Calculated properties

According to DFT-r2SCAN, VTaCu6S8 (P-4m2) has an average on-site force constant of Cu of 85 N/m, an average on-site force constant of Ta of 451 N/m, an average on-site force constant of V of 375 N/m and an average on-site force constant of S of 167 N/m.
According to DFT-r2SCAN, orthorhombic praseodymium scandate has an average on-site force constant of Pr of 204 N/m, an average on-site force constant of Sc of 270 N/m and an average on-site force constant of O of 163 N/m.
According to DFT-r2SCAN, La3WO9B (P6_3) has an average on-site force constant of La of 188 N/m, an average on-site force constant of W of 662 N/m, an average on-site force constant of B of 612 N/m and an average on-site force constant of O of 233 N/m.
At the r2SCAN+rVV10 level, MnSrBaSe3 (Pnma) shows an average on-site force constant of Ba of 76 N/m, an average on-site force constant of Sr of 62 N/m, an average on-site force constant of Mn of 101 N/m and an average on-site force constant of Se of 83 N/m.
According to DFT-r2SCAN, Ho3CuSiS7 (P63) has an average on-site force constant of Ho of 115 N/m, an average on-site force constant of Cu of 115 N/m, an average on-site force constant of Si of 313 N/m and an average on-site force constant of S of 146 N/m.
According to r2SCAN+U, MnY2F8 (C2/m) has an average on-site force constant of Y of 252 N/m, an average on-site force constant of Mn of 102 N/m and an average on-site force constant of F of 111 N/m.
According to r2SCAN+U+rVV10, MnRb2Br4 (I4/mmm) has an average on-site force constant of Rb of 21 N/m, an average on-site force constant of Mn of 76 N/m and an average on-site force constant of Br of 45 N/m.
According to r2SCAN+rVV10, Ba3BPS7 (Pnma) has an average on-site force constant of Ba of 64 N/m, an average on-site force constant of B of 294 N/m, an average on-site force constant of P of 388 N/m and an average on-site force constant of S of 145 N/m.
According to DFT-r2SCAN, inverse perovskite InSc3N has an average on-site force constant of Sc of 145 N/m, an average on-site force constant of In of 106 N/m and an average on-site force constant of N of 169 N/m.
According to DFT-r2SCAN, Y2CF2 (P-3m1) has an average on-site force constant of Y of 183 N/m, an average on-site force constant of C of 152 N/m and an average on-site force constant of F of 93 N/m.
At the DFT-r2SCAN level, Cd2BiAg3O6 (C2/m) shows an average on-site force constant of Ag of 124 N/m, an average on-site force constant of Bi of 419 N/m, an average on-site force constant of Cd of 142 N/m and an average on-site force constant of O of 168 N/m.
At the DFT-r2SCAN level, Zr3ON (R-3) shows an average on-site force constant of Zr of 214 N/m, an average on-site force constant of O of 143 N/m and an average on-site force constant of N of 194 N/m.
According to DFT-r2SCAN, Zn3K2O4 (C2/c) has an average on-site force constant of K of 48 N/m, an average on-site force constant of Zn of 177 N/m and an average on-site force constant of O of 160 N/m.
At the r2SCAN+rVV10 level, NbS2Br2 (C2/m) shows an average on-site force constant of Nb of 345 N/m, an average on-site force constant of S of 207 N/m and an average on-site force constant of Br of 86 N/m.
At the r2SCAN+rVV10 level, InMo3Te3 (P63/m) shows an average on-site force constant of In of 11 N/m, an average on-site force constant of Mo of 267 N/m and an average on-site force constant of Te of 98 N/m.
According to r2SCAN+rVV10, Ba2TeS (P63/mmc) has an average on-site force constant of Ba of 63 N/m, an average on-site force constant of Te of 60 N/m and an average on-site force constant of S of 53 N/m.